Computed values

| Crystal | Symmetry | Theory | Formation energy relative to the convex hull [meV atom⁻¹] | Cohesive energy (E_coh) [eV per atom] | Density of states at the Fermi energy [per eV per atom] | Bare Sommerfeld coefficient [mJ/(mol K²)] | ρ [g/cm3] | SOC-corrected formation energy [eV per atom] |
|---|---|---|---|---|---|---|---|---|
| monoclinic Cr5HfP3 | P2_1/m, #11 | r2SCAN | 20 | 4.34 | 0.60 | 12.69 | 7.37 | -0.569 |